Sr8NbRuO12 (R-3) / HSE06 (remark: another spin order may be lower) / total magnetic moment per formula unit: 1.00 μB
Rh<sub>2</sub>PrP (Cmcm) / r²SCAN (remark: 4f moments left out) / total magnetic moment per formula unit: 0.00 μB
1T'''-MoS<sub>2</sub> (P31m) / r²SCAN+D4 / total magnetic moment per formula unit: 0.00 μB
VAc<sub>2</sub>N<sub>3</sub> (C2/c) / r²SCAN / total magnetic moment per formula unit: 0.7 μB
Co2FeGa (Fm-3m) / HSE06 / total magnetic moment per formula unit: 6.05 μB
TaGaCl<sub>6</sub> (R3) / r²SCAN+rVV10 / total magnetic moment per formula unit: 0.00 μB
AlGa<sub>3</sub>Ni<sub>9</sub>Mn<sub>3</sub> (P4/mmm) / r²SCAN / total magnetic moment per formula unit: 15.28 μB
CuSe (P4/nmm) / r²SCAN+rVV10 / total magnetic moment per formula unit: 0.00 μB
VMnHf<sub>6</sub>N<sub>2</sub> (Amm2) / r²SCAN+rVV10 (remark: another spin order may be lower) / total magnetic moment per formula unit: 5.66 μB
V<sub>2</sub>WTaS<sub>8</sub> (Pmm2) / r²SCAN+D3(BJ) (remark: another spin order may be lower) / total magnetic moment per formula unit: 2.58 μB
InCrBr6 (C2) / r²SCAN+U+rVV10 / total magnetic moment per formula unit: 0.00 μB
Ta7WGe16 (P222) / r²SCAN / total magnetic moment per formula unit: 0.00 μB